{"compound": "MgSr2H6", "space_group": "P-3m1", "system": "lanthanum substitutional on strontium, in equilibrium with the host's decomposition products", "method": "r2SCAN with HSE06 band edges", "remark": "further charges may be stable", "formation energy with Fermi level at valence band top (charge +1) [eV]": -2.28, "formation energy with Fermi level at valence band top (charge -1) [eV]": 5.07}
{"compound": "TiCaSiO5", "space_group": "C2/c", "system": "antisite titanium on the calcium sublattice, in the growth limit that most favours this defect", "method": "r2SCAN with HSE06 band edges", "remark": "further charges may be stable", "formation energy with Fermi level at valence band top (charge +2) [eV]": -5.91, "formation energy with Fermi level at valence band top (charge +1) [eV]": -2.96, "formation energy with Fermi level at valence band top (charge 0) [eV]": 1.73}
{"compound": "Y6SeO12", "space_group": "R-3", "system": "lithium interstitial defect, in equilibrium with the host's decomposition products", "method": "r2SCAN with HSE06 band edges", "remark": "further charges may be stable", "formation energy with Fermi level at valence band top (charge +1) [eV]": -0.59}
{"compound": "antifluorite Na2Se", "space_group": "Fm-3m", "system": "nitrogen substitutional on selenium, in the growth limit that most favours this defect", "method": "r2SCAN+rVV10 with HSE06 band edges", "formation energy with Fermi level at valence band top (charge +2) [eV]": 1.31, "formation energy with Fermi level at valence band top (charge +1) [eV]": 1.69, "formation energy with Fermi level at valence band top (charge 0) [eV]": 2.56, "formation energy with Fermi level at valence band top (charge -1) [eV]": 4.89}